First-principles data

| compound | symmetry | theory | average vacancy-set energy [eV] |
|---|---|---|---|
| Al1 Co1 Ga1 | Pmmm | r2SCAN | 1.37 |
| Ga1 Mn1 Nb4 Si2 | I4/mcm | r2SCAN | 2.38 |
| Ti2CuSi4 | Cmcm | r2SCAN | 1.41 |
| Zr2Ni3 | Fdd2 | r2SCAN | 1.65 |